First-principles data

Q: What does derived from diffusion Monte Carlo on cohesion (with LDA's fixed nodes) and from the RPA on formation and cohesion (on r2SCAN's orbitals) give for Ba2Ca2As2O [I4/mmm]?
A: The RPA underbinding in the cohesive energy is 0.05 eV/atom.

Q: What does derived from diffusion Monte Carlo on cohesion (with LDA's fixed nodes) and from the RPA on formation and cohesion (on r2SCAN's orbitals) give for wurtzite-derived Mg2PN3?
A: The RPA underbinding in the cohesive energy is 0.15 eV/atom.